Computed values

InSc$_{2}$Y$_{3}$N$_{6}$ in C2/m; DFT (r2SCAN); shortest distance from Sc to its first shell of neighbours 2.234 Å; longest distance from Sc to its first shell of neighbours 2.417 Å